Q: What does r2SCAN+D3(BJ) give for Hf2GeS4Se2 (Cm) (-0.5% uniaxial deformation along [010])?
A: The cell volume per atom is 23.2 Å³ per atom.

Task: estimate the r2SCAN with spin–orbit coupling result for hole carriers in C6H8AgN3O2 (P2_1).
Answer: maximum PF/τ at 300 K 11 ×10¹⁰ W/(m K² s), maximum PF/τ at 600 K 11 ×10¹⁰ W/(m K² s) and maximum PF/τ at 900 K 9.9 ×10¹⁰ W/(m K² s)

Task: estimate the r2SCAN+rVV10 result for MgPd5Cu2 (I4/mmm).
Answer: calculated E_gap 0.00 eV

Q: What does r2SCAN give for Na2ZnSi2S6 (Cc)?
A: The r2SCAN band gap without spin-orbit coupling is 3.67 eV.